Computed values

formula, space group, method, result, expt.
ThSi2-type YbSi2, -, r2SCAN meta-GGA, E_above_hull 0.0 meV per atom; E_coh 4.34 eV/atom; DOS(EF) 0.38 per eV per atom; γ_band 2.67 mJ/(mol K²); theoretical density 6.75 g/cm3; formation energy E_f calculated with spin–orbit coupling (SOC) -0.561 eV/atom, "YbSi2 (hexagonal, P6/mmm): density 7.54 g/cm³"
CuAg2KCl6, P1, r2SCAN+U+rVV10, E_above_hull 53 meV per atom; DOS(EF) 0.30 per eV per atom; γ_band 7.0 mJ/(mol K²); theoretical density 3.65 g/cm3, -
AlB2-type ScB2, P6/mmm, PBEsol with the coupling to phonons, γ 2.97 mJ/(mol K²), Sommerfeld coefficient 2.199 mJ/(mol K²)
Pt3In7, Im-3m, r2SCAN meta-GGA, "CV,m at 50 K 126 J/(mol K); CV,m at 100 K 203 J/(mol K); CV,m at 200 K 236 J/(mol K); CV,m at 298 K 243 J/(mol K); CV,m at 600 K 248 J/(mol K); CV,m at 1000 K 249 J/(mol K)", -